DFT results

We ran r2SCAN on a dilute Cu solute in Hf2PdSb3 (P-4m2) (remark: it replaces Pd) and found that its enthalpy of dissolution per solute atom at saturation is -0.25 eV and its change in volume on solute incorporation is -2.6 Å³ per solute atom.
When Cl2GeTbTm (P3m1) is calculated with r2SCAN+rVV10, the atomic volume is 25.6 A^3/atom.
When a Mg_i center in majindeite (Mg2Mo3O8) (defect formation energy minimized over growth conditions) is calculated with r2SCAN with HSE06 band edges (remark: further charges may be stable), the defect formation energy at the valence band maximum (q = +2) is -2.21 eV.
When AgGa2Y2 (P4/mbm) is calculated with r2SCAN, the average net Bader charge per Y atom is 1.56 e, the average net Bader charge per Ag atom is -0.94 e and the average net Bader charge per Ga atom is -1.09 e.
When BiMgPSr2 (Cmc21) is calculated with r2SCAN, the refractive index n_a (E ∥ a) is 2.972, the n (E ∥ b) is 2.924 and the refractive index for light polarized along the c axis is 2.856.
We ran r2SCAN on SrPt6B4 (P-3m1) and found that its N(E_F) is 0.27 per eV per atom.
We ran r2SCAN on Cu5Ga3 (Cmcm) and found that its absorption cross section per particle volume (C_abs/V) for a small sphere immersed in water, 400 to 700 nm is 14 μm²/μm³ and its absorption cross section per particle volume (C_abs/V) for a small sphere immersed in water, 700 to 1350 nm is 3.5 μm²/μm³.
When amorphous Hf95Si5 oxide is calculated with r2SCAN+rVV10 (remark: a learned potential made the glass; this method failed its lab check; its conductivities tend to be low), the thermal conductivity (Allen-Feldman, 600 K) is 0.959 W m⁻¹ K⁻¹.
When CsF3Li2 (Cmcm) is calculated with r2SCAN + spin-orbit coupling, the hole-band spin splitting is 0.00 meV, the spin-splitting parameter α of the valence band is 0.00 eV Å, the SOC-induced conduction-band spin splitting is 0.00 meV and the linear spin-splitting coefficient of the conduction band is 0.00 eV Å.
When Ba2CuO3 (Immm) (+0.75% biaxial strain in the (001) plane) is calculated with MACE-MPA-0 (machine-learned potential), the lowest Γ-point phonon frequency excluding acoustic modes (imaginary reported as negative) is 83.41 cm⁻¹.
When URuSb2 (P4/nmm) is calculated with r2SCAN, the unscreened free-carrier plasma energy ħω_p is 2.94 eV, the lowest principal unscreened plasma frequency is 1.57 eV, the −ε′/ε″ (633 nm) is 0.10, the total solar absorptance of an opaque surface is 41 %, the T_lum (film thickness 10 nm) is 24 % and the average interband dielectric loss factor ε″ over the 800–2500 nm band is 47.
When CrTiSiC3 (P3m1) (on the lattice of WTiSiC3) is calculated with PBEsol, the calculated band-gap energy is 0.00 eV.